Calculated properties

| Crystal | Space group | System | Method | Remark | Result |
|---|---|---|---|---|---|
| tetragonal CaCuFTe | No. 129 | (001) in-plane biaxial strain of -1.5% | r²SCAN | - | lowest ω_opt(Γ) (< 0 if imaginary) 46.16 cm-1 |
| rhombohedral Be2Cd2HgSe5 | No. 160 | - | PET-OMat-S+D3(BJ) (machine-learned potential) | - | lowest ω_opt(Γ) (< 0 if imaginary) 12.42 cm-1 |
| trigonal B6NP5 | No. 156 | - | PBEsol | - | lowest ω_opt(Γ) (< 0 if imaginary) 129.2 cm-1 |
| orthorhombic InN4Sc2Y | No. 65 | (001) in-plane biaxial strain of +0.5% | r²SCAN | - | lowest ω_opt(Γ) (< 0 if imaginary) 121.8 cm-1 |
| orthorhombic AlGaScZn2 | No. 44 | - | PET-OMat-S (machine-learned potential) | - | lowest ω_opt(Γ) (< 0 if imaginary) 90.32 cm-1 |
| tetragonal AsBaHHg | No. 129 | (001) in-plane biaxial strain of -0.5% | HSE06 | doubtful: it relaxed to a cell whose proportions differ from the given one's by over 8% | lowest ω_opt(Γ) (< 0 if imaginary) -35.99 cm-1 |
| rhombohedral ordered In0.25Ga0.75As | No. 160 | - | GFN1-xTB (tight binding) | - | lowest ω_opt(Γ) (< 0 if imaginary) 23.28 cm-1 |
| Ti2CoAl | F-43m | - | r²SCAN | doubtful | lowest ω_opt(Γ) (< 0 if imaginary) 171.5 cm-1 |
| tetragonal AgCuHf2 | No. 123 | - | PBEsol | - | lowest ω_opt(Γ) (< 0 if imaginary) 73.03 cm-1; phonon-induced electrical resistivity parallel to the basal plane at 300 K 29.77 micro-ohm cm; phonon-limited resistivity along the c axis at 300 K 52.67 micro-ohm cm; electron-phonon interaction constant lambda 1.038; mean free path l_e of conduction electrons at 300 K 2.333 nm |
| Al4As3Sb | P3m1 | - | PBEsol | - | lowest ω_opt(Γ) (< 0 if imaginary) 44.35 cm-1 |
| Cd2PtAg | P4/mmm | - | PBEsol | - | lowest ω_opt(Γ) (< 0 if imaginary) -37.65 cm-1 |
| Ba3TiSe5 | I4/mcm | on the lattice of Ba3SiSe5 | r²SCAN | - | lowest ω_opt(Γ) (< 0 if imaginary) 43.37 cm-1 |